DFT results

With r2SCAN+rVV10, we obtain for cubic AlP(100) covered by tetragonal MnGa(001) (remark: this method failed a lab check: work of separation) an interfacial work of separation of 2.56 J/m².
Calculations on free carriers (electrons) in BaTiN2 (P4/nmm) with HSE06 + SOC yield a Seebeck coefficient at room temperature and a carrier concentration of 1e+18 cm⁻³ of -463 μV K⁻¹, a Seebeck coefficient at room temperature and a carrier concentration of 1e+19 cm⁻³ of -265 μV K⁻¹ and a Seebeck coefficient at room temperature and a carrier concentration of 1e+20 cm⁻³ of -79 μV K⁻¹.
Calculations on SrC18 (P-62m) with r2SCAN+rVV10 yield a carbon 2p occupation number per atom of 2.9 and a centre of gravity of the occupied C 2p states with respect to the Fermi energy of -7.75 eV.
With PBEsol, we obtain for Zn replacing Cu in AgCu2I4 (P-42m) (1 in 8) a density of states within about 0.4 eV of the Fermi energy of 0.626 states/eV per atom.
Calculations on Ca4AgZn2 (I4/mmm) with r2SCAN yield a Ca NQCC (absolute value) of 2.19 MHz, a max. NQR freq. (Ca) of 0.469 MHz and an Ag-site field-gradient asymmetry parameter of 0.00.
With r2SCAN, we obtain for SrYO(BO3) (Pnma) a nearest-neighbour B–O distance of 1.38 Å, a nearest-neighbour Y–O distance of 2.21 Å and a nearest-neighbour Sr–O distance of 2.39 Å.
Calculations on InAl2CrS6 (C2/c) with r2SCAN yield an Al NQCC (absolute value) of 3.56 MHz, a max. NQR freq. (Al) of 0.948 MHz, a main component Vzz of the EFG tensor at Cr of -0.41 ×10²¹ V/m², a Cr-site field-gradient asymmetry parameter of 0.80, a Cr NQCC (absolute value) of 1.48 MHz and a max. NQR freq. (Cr) of 0.817 MHz.
Calculations on Ca4LuO(BO3)3 (Cm) with r2SCAN yield a max. EO coefficient rij of 1.99 pm/V, a largest EO figure of merit n³r of 10.8 pm/V and a largest n³r divided by the dielectric constant along the field of 1.00 pm/V.
Calculations on SrMoO4 (P21/c) (at 300 K) with r2SCAN yield an ω at 50% κph accumulation (100 nm grains) of 64 1/cm and an ω at 90% κph accumulation (100 nm grains) of 331 1/cm.
With r2SCAN, we obtain for Ir5Sn6Bi (I4mm) a main component Vzz of the EFG tensor at Bi of -28.9 ×10²¹ V/m², a Bi-site field-gradient asymmetry parameter of 0.00, a Bi NQCC (absolute value) of 295 MHz and a max. NQR freq. (Bi) of 49.1 MHz.
Calculations on C10H11BrO (P2_1) with HSE06 yield a theoretical bandgap energy of 5.3 eV.
Calculations on GdPtAl (Pnma) with r2SCAN yield an Al NQCC (absolute value) of 3.81 MHz and a max. NQR freq. (Al) of 1.10 MHz.
With r2SCAN, we obtain for Ac2MgO2 (I4/mmm) an enthalpy of formation of -2.4 eV per atom.
With PBEsol, we obtain for ordered HgS0.5Se0.25Te0.25 (Amm2) a lowest Γ-point phonon frequency excluding acoustic modes (imaginary reported as negative) of 14.00 1/cm.
With r2SCAN, we obtain for ZrB3 (Pmma) a magnetization M of 0.0 Bohr magnetons per atom.
With RS-DDH, we obtain for SrPb3S4 (Cmmm) a theoretical bandgap energy of 1.2 eV.